{"compound": "Zn(0001) on W2C(101) (ζ-Fe2N structure)", "method": "r²SCAN+rVV10", "work of separation W_sep [J/m²]": 2.56, "adhesion energy W_ad (capped at twice the metal's surface energy) [J/m²]": 1.15, "wetting angle [deg]": 0, "equilibrium interfacial distance d_0 [Å]": 1.77}
{"compound": "RuO2(110)/tetragonal YSi2(001) junction", "method": "r²SCAN+rVV10", "work of separation W_sep [J/m²]": 3.19, "shortest nearest-neighbor distance across the interface [Å]": 1.73, "work function of the film minus that of the substrate [eV]": 0.958}
{"compound": "AlB2-type YSi2(10-10)/CaCl2(010) junction, lattice match 2", "method": "r²SCAN+rVV10", "remark": "this method failed a lab check: work of separation", "work of separation W_sep [J/m²]": 0.414}
{"compound": "Pd(001) on top of sinoite-structured Si2N2O(010)", "method": "r²SCAN+rVV10", "remark": "this method failed its lab check", "work of separation W_sep [J/m²]": 2.16, "adhesion energy W_ad (capped at twice the metal's surface energy) [J/m²]": 2.16, "wetting angle [deg]": 88}
{"compound": "GaSb(110)/cubic SrZrO3(110) junction", "method": "r²SCAN+rVV10", "work of separation W_sep [J/m²]": 1.29, "shortest nearest-neighbor distance across the interface [Å]": 1.92, "dipole-induced potential shift at the interface [eV]": 1.32}
{"compound": "Pm-3m MgAu(110) on Pnnm CrB4(101)", "method": "r²SCAN+rVV10", "work of separation W_sep [J/m²]": 2.21, "shortest nearest-neighbor distance across the interface [Å]": 2.23, "work function of the film minus that of the substrate [eV]": -1.18}
{"compound": "Pnma Ca3SiO(100) on P213 RuSi(110)", "method": "r²SCAN+rVV10", "work of separation W_sep [J/m²]": 2.16, "shortest nearest-neighbor distance across the interface [Å]": 2.46, "dipole-induced potential shift at the interface [eV]": -3.07}
{"compound": "Ni3P(110)/MgGeAs2(001) junction", "method": "r²SCAN+rVV10", "remark": "this method failed a lab check: work of separation", "work of separation W_sep [J/m²]": 1.74}
{"compound": "Pm-3m ScRh3(100) on Fm-3m PbSe(100)", "method": "r²SCAN+rVV10", "remark": "this method failed a lab check: work of separation", "work of separation W_sep [J/m²]": 2.29}
{"compound": "Co2AlSi2(11-20)/LaMg3(111) junction", "method": "r²SCAN+rVV10", "work of separation W_sep [J/m²]": 2.48, "shortest nearest-neighbor distance across the interface [Å]": 2.47, "work function of the film minus that of the substrate [eV]": 2.01}
{"compound": "Sb(0001)/Au(111) junction", "method": "r²SCAN+rVV10", "work of separation W_sep [J/m²]": 1.10, "shortest nearest-neighbor distance across the interface [Å]": 2.67, "work function of the film minus that of the substrate [eV]": -0.827}
{"compound": "BaCu2O2(001)/orthorhombic BaTiO3(100) junction", "method": "r²SCAN+rVV10", "work of separation W_sep [J/m²]": 2.59, "shortest nearest-neighbor distance across the interface [Å]": 1.87, "dipole-induced potential shift at the interface [eV]": -2.25}
{"compound": "ZnO(10-10)/BeO(0001)A junction", "method": "r²SCAN+rVV10", "work of separation W_sep [J/m²]": 1.52, "shortest nearest-neighbor distance across the interface [Å]": 1.63, "dipole-induced potential shift at the interface [eV]": 0.74}
{"compound": "Ti2AlN(10-10)/LuNiSb(110) junction", "method": "r²SCAN+rVV10", "remark": "this method failed a lab check: work of separation", "work of separation W_sep [J/m²]": 1.63}
{"compound": "Al3Sc(111) on top of Ti-terminated 211 MAX-structured Ti2SnC(0001)", "method": "r²SCAN+rVV10", "work of separation W_sep [J/m²]": 3.55, "adhesion energy W_ad (capped at twice the metal's surface energy) [J/m²]": 3.00, "wetting angle [deg]": 0, "equilibrium interfacial distance d_0 [Å]": 2.44}
{"compound": "Zr(0001)/BaSrTi2O6(100) [perovskite (110)] junction", "method": "r²SCAN+rVV10", "remark": "this method failed a lab check: work of separation", "work of separation W_sep [J/m²]": 2.68}
{"compound": "MnTe(0001)/Ag3AsSe3(11-20) junction", "method": "r²SCAN+rVV10", "work of separation W_sep [J/m²]": 0.82, "shortest nearest-neighbor distance across the interface [Å]": 2.58, "dipole-induced potential shift at the interface [eV]": 0.64}
{"compound": "I4/mmm Ba3In2O6(001) on Fm-3m SrS(100), fit 2", "method": "r²SCAN+rVV10", "work of separation W_sep [J/m²]": 0.553, "shortest nearest-neighbor distance across the interface [Å]": 2.63, "dipole-induced potential shift at the interface [eV]": -0.761}
{"compound": "HfB12(111)/BaAl2O4(0001) junction", "method": "r²SCAN+rVV10", "remark": "this method failed a lab check: work of separation", "work of separation W_sep [J/m²]": 1.74}
{"compound": "LaTe(100)/ilmenite-type CaSnO3(0001) junction", "method": "r²SCAN+rVV10", "remark": "this method failed a lab check: work of separation", "work of separation W_sep [J/m²]": 0.91}
{"compound": "P63/mmc WS2(0001) on P3121 GaPO4(0001)", "method": "r²SCAN+rVV10", "work of separation W_sep [J/m²]": 0.29}
{"compound": "Fm-3m TbN(100) on I-42d AgAlTe2(110)", "method": "r²SCAN+rVV10", "work of separation W_sep [J/m²]": 0.702, "shortest nearest-neighbor distance across the interface [Å]": 1.85, "dipole-induced potential shift at the interface [eV]": -1.84}
{"compound": "IrSi(010)/AlInP2(100) [zincblende (110)] junction", "method": "r²SCAN+rVV10", "remark": "this method failed a lab check: work of separation", "work of separation W_sep [J/m²]": 2.12}
{"compound": "CaO2(001)/TaON(11-1) junction", "method": "r²SCAN+rVV10", "work of separation W_sep [J/m²]": 0.794, "shortest nearest-neighbor distance across the interface [Å]": 2.13, "dipole-induced potential shift at the interface [eV]": -1.07}
{"compound": "LiCl(100)/Ba2OTe(001) junction, lattice match 2", "method": "r²SCAN+rVV10", "work of separation W_sep [J/m²]": 0.282, "shortest nearest-neighbor distance across the interface [Å]": 2.89, "dipole-induced potential shift at the interface [eV]": 0.0459}
{"compound": "P63mc InN(10-10) on P63mc ZnO(11-20)", "method": "r²SCAN+rVV10", "work of separation W_sep [J/m²]": 1.56, "shortest nearest-neighbor distance across the interface [Å]": 1.96, "dipole-induced potential shift at the interface [eV]": -0.278}
{"compound": "AuSn4(110)/BaSe(100) junction, lattice match 2", "method": "r²SCAN+rVV10", "remark": "this method failed a lab check: work of separation", "work of separation W_sep [J/m²]": 0.563}
{"compound": "CoAl(110) on top of wurtzite-structured ZnO(11−20)", "method": "r²SCAN+rVV10", "remark": "this method failed its lab check", "work of separation W_sep [J/m²]": 1.67, "adhesion energy W_ad (capped at twice the metal's surface energy) [J/m²]": 1.67, "wetting angle [deg]": 112}
{"compound": "Pmmn Cu3Ge(001) on Fm-3m TiC(100)", "method": "r²SCAN+rVV10", "work of separation W_sep [J/m²]": 2.15, "shortest nearest-neighbor distance across the interface [Å]": 1.94, "work function of the film minus that of the substrate [eV]": -0.0375}
{"compound": "PtSi(011)/XeF4(100) junction", "method": "r²SCAN+rVV10", "remark": "this method failed a lab check: work of separation", "work of separation W_sep [J/m²]": 5.97}
{"compound": "Im-3m Fe(111) on F-43m BeS(111)A, fit 3", "method": "r²SCAN+rVV10", "remark": "this method failed a lab check: work of separation", "work of separation W_sep [J/m²]": 1.95}
{"compound": "P2/c MgWO4(110) on P-4m2 InGaAs2(100) [zincblende (110)]", "method": "r²SCAN+rVV10", "work of separation W_sep [J/m²]": 0.41, "shortest nearest-neighbor distance across the interface [Å]": 2.24, "dipole-induced potential shift at the interface [eV]": -0.06}